Calculated properties

crystal, symmetry, case, theory, remark, result
ZrCu2Zn3, P6/mmm, -, r2SCAN, -, perceptual lightness L* 77; CIELAB a* 5; b* value 8; CIELAB chroma 9
Nb4PtC2, Cmcm, -, r2SCAN, -, unscreened free-carrier plasma energy ħω_p 3.04 eV; minimum unscreened plasma energy over polarizations 2.05 eV; energy of the lowest plasmon mode 21.40 eV; plasmonic figure of merit −ε′/ε″ at 633 nm 0.11; solar absorptance of an opaque sample 40 %; visible light transmittance of a 10 nm film 23 %
C14 TiMn2, -, -, r2SCAN, in its own antiferromagnetic order, magnetic moment 0.00 Bohr magnetons per atom
CaVxMn1−xO3 (x = 0.75), Pnma, substitutionally disordered alloy, r2SCAN+U, -, ΔE_mix -7.2 meV per atom; regular-solution interaction parameter -0.193 eV per shared site; total spin moment per atom 0.00 Bohr magnetons per atom; mass per unit volume 4.30 g/cm3; unit-cell volume increase over the Vegard value 1.6 %